alpha-tin selenide by LDA -> unit cell volume (Z = 4) 207.4 Å³
B3As2Sb (I-4m2) by PET-OMAD-S (machine-learned potential) -> unit cell volume 179.4 Å³, number of atoms in the cell 12
Eu2Zn2P3 (C2/m) by PBE -> unit cell volume (28 atoms) 581.6 Å³
HfTi2Ru3Fe3Ge3 (Imm2) by SevenNet-0 (machine-learned potential) -> unit cell volume 328.2 Å³, number of formula units Z 2
aluminum vanadate (F-43m) by HSE06 -> unit cell volume 994.6 Å³, number of atoms in the cell 48
YCu2Si2 (I4/mmm) by r2SCAN -> unit cell volume (Z = 2) 155.8 Å³
Rb3HCl2 (P-3m1) by PBEsol -> unit cell volume (Z = 1) 193.7 Å³, volume per atom 32.28 Å³
ZrTi3B8 (P6/mmm) by r2SCAN -> unit cell volume 107.4 Å³, number of formula units Z 1, volume per atom 8.950 Å³
Ga3AlN3As (P3m1) by HISS+SOC -> unit cell volume 106.2 Å³, number of atoms in the cell 8, volume per atom 13.28 Å³
Zr15WO32 (I-42m) by r2SCAN -> unit cell volume 1076 Å³, number of atoms in the cell 96, volume per atom 11.21 Å³
KLuBeF6 (P21/m) by HSE06 -> unit cell volume (18 atoms) 236.7 Å³, volume per atom 13.15 Å³
ilmenite-type manganese metastannate (R-3) by PBE -> unit cell volume (hexagonal axes) 371.9 Å³, number of atoms in the cell 30
Li2BaMo2O8 (C2/c) by r2SCAN -> unit cell volume 858.0 Å³, number of formula units Z 4, volume per atom 16.50 Å³
Al5P2AsSb2 (I-4m2) by LDA -> unit cell volume 471.5 Å³, number of atoms in the cell 20
CdGa4Sb4Se (Cm) by r2SCAN+rVV10 -> unit cell volume 569.0 Å³, number of atoms in the cell 20
Co3Ni5 (P4/mmm) by r2SCAN -> unit cell volume (8 atoms) 84.57 Å³
Be2SbN3 (Cmc2_1) by r2SCAN -> unit cell volume (Z = 4) 233.0 Å³
Nb4C2SeSTe2 (Cm) by rVV10 -> unit cell volume 373.5 Å³, number of atoms in the cell 20
CsAuI2Br (I4/mmm) by r2SCAN+rVV10 -> unit cell volume (20 atoms) 761.2 Å³
In3GaP2As2 (Cmm2) by PET-MAD-S 1.6+D3(BJ) (machine-learned potential) -> unit cell volume 403.5 Å³, number of formula units Z 2
Ca2NH (P-3m1) by PBEsol -> unit cell volume 63.18 Å³, number of formula units Z 1, volume per atom 15.80 Å³
B2AlSb3 (Imm2) by PBE -> unit cell volume 265.5 Å³, number of formula units Z 2
InS3 (P1) by rVV10 -> unit cell volume (8 atoms) 206.5 Å³
NaPbIrH6 (P3m1) by PBEsol -> unit cell volume (9 atoms) 101.0 Å³
SnGeO4 (P-42_1m) by SevenNet-l3i5 (machine-learned potential) -> unit cell volume (12 atoms) 133.9 Å³
CsRb2Na3Bi2 (R-3m) by r2SCANh -> unit cell volume (hexagonal axes) 1087 Å³, number of formula units Z 3, volume per atom 45.31 Å³
AlGa3P4 (Amm2) by GFN1-xTB (tight binding) -> unit cell volume 373.1 Å³, number of formula units Z 2, volume per atom 23.32 Å³
NbCu (P4/mmm) by LAK -> unit cell volume 31.16 Å³, number of formula units Z 1, volume per atom 15.58 Å³
NaHfFeH6 (F-43m) by r2SCAN -> unit cell volume 269.6 Å³, number of formula units Z 4
V11W2 (R-3m) by r2SCAN -> unit cell volume (hexagonal axes) 546.8 Å³, number of atoms in the cell 39
Ba2SrV6O18 (C222) by PBE+U -> unit cell volume (54 atoms) 873.2 Å³
Ru2CoCuAl2 (P4/mmm) by r2SCAN+rVV10 -> unit cell volume (6 atoms) 74.11 Å³